| compound | symmetry | method | atomic volume [Å³/atom] |
|---|---|---|---|
| monoclinic LaSc$_3$Te$_6$ | P2$_1$/m | r2SCAN+rVV10 | 30 |